Compound & Symmetry & Method & Remark & Result \\
\hline
Sr2FeAuP2 & P-6m2 & PET-OMat-S (machine-learned potential) & not the ground state & unit cell volume 135.9 Å³; number of formula units Z 1; volume per atom 22.64 Å³ \\
Ag2O & P4_2/mnm & HISS & - & unit cell volume (Z = 2) 95.93 Å³ \\
C15 YFe2 & Fd-3m & DFT-PBE & - & unit cell volume 384.0 Å³; number of atoms in the cell 24 \\
Hf2SnC MAX phase & P6_3/mmc & DFT-PBE & - & unit cell volume (Z = 2) 140.3 Å³; volume per atom 17.54 Å³ \\
inverse spinel NiFe2O4 & Imma & LAK & - & unit cell volume 296.0 Å³; number of atoms in the cell 28 \\
Tl3Cl2I & P-6m2 & MACE-MPA-0 (machine-learned potential) & - & unit cell volume 230.3 Å³; number of formula units Z 1; volume per atom 38.39 Å³ \\
In7P6Sb & R3m & DFT-HSE06 & - & unit cell volume (hexagonal axes) 1130 Å³; number of atoms in the cell 42 \\
Ta3VNb2N6 & P31m & DFT-PBE & - & unit cell volume (Z = 1) 135.7 Å³ \\
Cd2ZnS2Se & Imm2 & DFT-PBE & - & unit cell volume (12 atoms) 304.0 Å³ \\
Lu2RhCuGe4 & Amm2 & DFT-PBEsol & - & unit cell volume 284.5 Å³; number of atoms in the cell 16; volume per atom 17.78 Å³ \\
TiCl4 & P2_1/c & r2SCAN+rVV10 & - & unit cell volume (Z = 4) 573.4 Å³ \\
In3P2As & I-4m2 & DFT-PBE & - & unit cell volume 332.4 Å³; number of atoms in the cell 12 \\
hcp Co & P63/mmc & MEAM (force field) & - & unit cell volume (2 atoms) 22.10 Å³ \\
TiFe5B2 & Immm & DFT-r2SCAN & doubtful & unit cell volume 171.1 Å³; number of formula units Z 2 \\
Co2Pt7 & P-31m & DFT-r2SCAN & - & unit cell volume (Z = 1) 131.4 Å³ \\
EuO(OH) & P21/m & DFT-r2SCAN & - & unit cell volume 94.64 Å³; number of formula units Z 2; volume per atom 11.83 Å³ \\
ilmenite CdSnO3 & - & rev-vdW-DF2 & - & unit cell volume (hexagonal axes, Z = 6) 398.8 Å³; volume per atom 13.29 Å³ \\
Sc2SiO5 & Pnnm & DFT-r2SCAN & - & unit cell volume (Z = 4) 434.9 Å³ \\
In3Al3N2Sb4 & P3m1 & DFT-PBEsol & - & unit cell volume 296.4 Å³; number of atoms in the cell 12; volume per atom 24.70 Å³ \\
Co3WN5 & P6_3mc & DFT-r2SCAN & - & unit cell volume (18 atoms) 164.0 Å³; volume per atom 9.110 Å³ \\
Hf3B & R-3m & DFT-r2SCAN & - & unit cell volume (hexagonal axes) 425.3 Å³; number of atoms in the cell 24 \\
anhydrous copper nitroprusside (FeCuC5N6O) & - & DFT-PBEsol & - & unit cell volume 538.4 Å³; number of atoms in the cell 28 \\
Sc2GeTe4 & I-4m2 & DFT-r2SCAN & - & unit cell volume (Z = 2) 409.2 Å³ \\
In2GaAs2Sb & P3m1 & PET-MAD-S 1.6 (machine-learned potential) & - & unit cell volume (Z = 1) 171.8 Å³ \\
paramontroseite VO2 & - & SevenNet-0 (machine-learned potential) & doubtful: it relaxed to a cell whose proportions differ from the given one's by over 8% & unit cell volume (12 atoms) 136.7 Å³; volume per atom 11.39 Å³ \\
TaZrSi & Fmmm & PET-OMAD-S (machine-learned potential) & - & unit cell volume 411.2 Å³; number of atoms in the cell 24 \\
Ga3AlN2Sb2 & P3m1 & DFT-HSE06 & - & unit cell volume 143.0 Å³; number of formula units Z 1 \\
SrZnO2 & P3_121 & rigid-ion Morse (force field) & - & unit cell volume 185.5 Å³; number of formula units Z 3 \\
Ag5Cu & P4/mmm & optB88-vdW & - & unit cell volume (Z = 1) 100.0 Å³; volume per atom 16.67 Å³ \\
In4P2AsSb & P3m1 & DFT-r2SCAN & - & unit cell volume 229.5 Å³; number of formula units Z 1; volume per atom 28.68 Å³ \\
Mg3HgO2S2 & C2 & DFT-r2SCAN & - & unit cell volume 280.1 Å³; number of formula units Z 2; volume per atom 17.51 Å³ \\
B2PN & Pm & rev-vdW-DF2 & - & unit cell volume 197.5 Å³; number of formula units Z 4 \\